DFT results

film of Sb2Te3 (0001) [R-3m] on CdSe (111)A [F-43m] | r²SCAN+rVV10 with HSE06 band edges | valence offset (film less substrate): 0.313 eV | conduction offset (film less substrate): -0.865 eV
Sc2CoGa (space group P4/mmm) | HSE06 hybrid DFT | density of states within about 0.2 eV of the Fermi level: 0.309 states/eV per atom | spin polarisation near the Fermi level: 5.53 % | largest spin moment on one atom: 1.762 μB
Ga2 Hf5 N3 (space group R-3m) | r2SCAN meta-GGA | resistivity times mean free path along worst axis: 26.4 ×10⁻¹⁶ Ω m²
Rb2Tl2CdBr6 (space group C2/m) | r²SCAN+rVV10 | band centre from the valence band top (filled shells, Cd 4d): -7.40 eV | electrons per atom (filled shells, Br 4p): 5.6 | band centre from the valence band top (filled shells, Br 4p): -1.52 eV